Simulation summary

formula  symmetry  method  result
Sc₄N₃F₃  C2  SevenNet-0 (machine-learned potential)  unit-cell volume 260.0 Å³; number of formula units Z 2
V₂WRu₃Si₃  Amm2  DFT-PBEsol  unit cell volume (Z = 2) 242.3 Å³; volume per atom 13.46 Å³